First-principles data

Q: What does MS2 give for niningerite (magnesium sulfide) ((001)-plane biaxial strain: +2%, cell clamped out of plane)?
A: The electron effective mass is 0.36 m_e.

Task: estimate the r2SCAN+rVV10 result for GeCl4 [I-43m].
Answer: highest vibration at Γ, without the longitudinal shift 438 cm⁻¹, strongest Raman line between 120 and 400 cm⁻¹ 388 cm⁻¹, scattering efficiency of the strongest Raman line between 120 and 400 cm⁻¹ 211.1 10⁻⁹ per cm and steradian, scattering efficiency of all the Raman lines between 120 and 400 cm⁻¹, longitudinal ones aside 410.3 10⁻⁹ per cm and steradian and share of the strongest Raman line between 120 and 400 cm⁻¹ in the spectrum's area 46 %

Q: What does r2SCAN+rVV10 give for Na$_5$Bi$_4$Se$_9$ [C2/m]?
A: The density is 5.89 g/cm³, the energy above competing phases is 36 meV/atom, the cohesive energy is 3.07 eV/atom and the states at Fermi level is 0.48 per eV per atom.

Task: estimate the PET-OMat-S+D3(BJ) (machine-learned potential) result for an atomically thin sheet of W$_2$S$_3$Se [P2/m] (layer number N = 1).
Answer: cleavage energy 0.5 J/m2

Q: What does MACE-MPA-0 (machine-learned potential) give for strontium zinc oxide [Pnma]?
A: The formation energy is -2.2 eV/atom.

Q: What does AM05 give for B1 hafnium carbide?
A: The density of states within about 0.2 eV of the Fermi level is 0.145 states/eV per atom.

Q: What does PET-OMAD-S (machine-learned potential) give for Cd$_4$TeS$_3$ [P$\bar{4}$3m]?
A: The shear modulus (Hill average) is 15.84 GPa, the Young's modulus (Hill average) is 43.23 GPa, the highest zone-centre vibration of the computed cell is 264.5 cm⁻¹, the energy of mixing from CdTe and CdS in the F-43m structure is 28.92 meV/atom, the Poisson's ratio (Hill average) is 0.364 and the longitudinal speed of sound in a polycrystal is 3.779 km/s.

Task: estimate the r2SCAN+rVV10 result for KNdSiS$_4$ [P2$_1$].
Answer: density 3.23 g/cm³ and energy above competing phases -47 meV/atom
When KNdSiS4 (monoclinic) is measured, the density is 3.211 g/cm³ (single crystal, X-ray density).